Simulation summary

YbPdInGa (Pnma) was studied in r2SCAN, where its cell volume equals 324.8 Å³, its number of formula units Z equals 4 and its volume per atom equals 20.30 Å³.

Within PBE+D3(BJ), Sn3GeSe8 (C2/m) is found to have a volume of the conventional unit cell of 592.2 Å³ and a number of formula units Z of 2.

Within TM, Au3InSb2 (I4/mmm) is found to have a cell volume V of 268.3 Å³, a number of formula units Z of 2 and a volume per atom of 22.36 Å³.

Within r2SCAN, MgMnSn2O6 (R3) is found to have a volume of the unit cell (hexagonal axes) of 349.3 Å³ and a number of formula units Z of 3.

disodium hexasulfide (Imm2) was studied in r2SCAN, where its volume of the unit cell (8 atoms) equals 186.1 Å³.

Within PET-OMAD-S (machine-learned potential), dolomite (CaMgC2O6) is found to have a unit cell volume (hexagonal axes, Z = 3) of 318.8 Å³.

Within r2SCAN+rVV10, LiAgMgSnO4 (P21/c) is found to have a cell volume V (Z = 4) of 365.8 Å³ and a volume per atom of 11.43 Å³.

Within rev-vdW-DF2, Ti2MoAlC2 (P63mc) is found to have a cell volume (12 atoms) of 147.8 Å³.

PdAu6CuIn2 (P3m1) was studied in PBE, where its conventional cell volume (Z = 1) equals 201.3 Å³ and its volume per atom equals 20.13 Å³.

MoRu (P4/mmm) was studied in PET-OMat-S (machine-learned potential), where its unit cell volume equals 29.62 Å³ and its number of atoms in the cell equals 2.

Within PET-OMAD-S (machine-learned potential), InGa2Sb2As (Imm2) is found to have a volume of the unit cell of 340.0 Å³ and a number of formula units Z of 2.

Mg2Sn2SiGeO10 (Cm) was studied in PBE, where its unit cell volume equals 380.9 Å³ and its number of formula units Z equals 2.